Computed values

orthorhombic ordered Mg$_{0.8}$Zn$_{0.2}$O (space group Cmcm) was studied in r²SCAN, where its conventional cell volume (40 atoms) equals 440.8 Å³ and its volume per atom equals 11.02 Å³. Within GGA-PBEsol, wurtzite SiGe (space group P63mc) is found to have a unit cell volume of 85.82 Å³ and a number of formula units Z of 2. trigonal Dy1 N3 Tm2 (space group P-3m1) was studied in r²SCAN, where its cell volume equals 83.88 Å³ and its number of atoms in the cell equals 6. zinc-blende AlP (space group F-43m) was studied in r²SCAN, where its unit cell volume (Z = 4) equals 163.9 Å³. cubic Cu4 Se3 (space group Fd-3m) was studied in r²SCAN, where its unit cell volume equals 1051 Å³ and its number of formula units Z equals 8. Within GGA-PBEsol, GeSi7 (space group Cm) is found to have a conventional cell volume of 325.0 Å³ and a number of formula units Z of 2. B2 RhAl (space group Pm-3m) was studied in GGA-PBE, where its unit-cell volume (2 atoms) equals 27.24 Å³ and its volume per atom equals 13.62 Å³. Y2Sn3 (space group P-1) was studied in r²SCAN, where its volume of the unit cell equals 531.2 Å³ and its number of atoms in the cell equals 20. WMoP2Br2 (space group P-6m2) was studied in rev-vdW-DF2, where its cell volume equals 111.8 Å³ and its number of atoms in the cell equals 6. Bi (space group Im-3m) was studied in PET-OMat-S (machine-learned potential), where its unit cell volume (2 atoms) equals 65.09 Å³ and its volume per atom equals 32.54 Å³. rhombohedral GaBi (gallium bismuthide) (space group R-3m) was studied in GGA-PBE, where its unit-cell volume (hexagonal axes) equals 167.3 Å³, its number of atoms in the cell equals 6 and its volume per atom equals 27.88 Å³. monoclinic Br2 H2 Sn1 (space group C2/c) was studied in LDA, where its conventional cell volume (Z = 8) equals 807.8 Å³. Within mBEEF, hexagonal K1 Sb1 Sr1 (space group P6$_3$/mmc) is found to have a volume of the conventional unit cell (Z = 2) of 215.4 Å³ and a volume per atom of 35.89 Å³. Tl4Ga4SSe7 (space group Pm) was studied in PET-OMat-S+D3(BJ) (machine-learned potential), where its unit cell volume equals 432.2 Å³ and its number of formula units Z equals 1. K2AuAs (space group Cmcm) was studied in r²SCAN, where its cell volume V (Z = 4) equals 471.5 Å³. Ta2WMo2O14 (space group R-3m) was studied in r²SCAN+rVV10, where its volume of the conventional unit cell (hexagonal axes) equals 848.7 Å³ and its number of formula units Z equals 3. orthorhombic As3 Cr2 In1 (space group Pmn2$_1$) was studied in r²SCAN+rVV10, where its volume of the unit cell (Z = 6) equals 724.0 Å³. cubic Au1 Mn1 (space group Pm-3m) was studied in GGA-PBE, where its unit-cell volume equals 32.83 Å³ and its number of formula units Z equals 1. monoclinic Co2 Ga3 Pr7 (space group Cm) was studied in GGA-PBE, where its conventional cell volume (Z = 4) equals 1250 Å³. orthorhombic Al11 Ti4 V9 (space group Cmmm) was studied in r²SCAN, where its unit cell volume (48 atoms) equals 723.8 Å³ and its volume per atom equals 15.08 Å³. Within HISS, orthorhombic La1 Pd1 (space group Cmcm) is found to have a unit cell volume (8 atoms) of 208.5 Å³. ZnMgPtSb (space group F-43m) was studied in GGA-PBEsol, where its cell volume V (16 atoms) equals 285.8 Å³. orthorhombic Ta$_2$O$_5$ (tantalum pentoxide) (space group Cmmm) was studied in PBEsol+D3(BJ)-ATM, where its unit cell volume equals 191.4 Å³, its number of atoms in the cell equals 14 and its volume per atom equals 13.67 Å³. rock-salt yttrium phosphide (space group Fm-3m) was studied in r²SCAN, where its conventional cell volume equals 183.3 Å³, its number of formula units Z equals 4 and its volume per atom equals 22.91 Å³.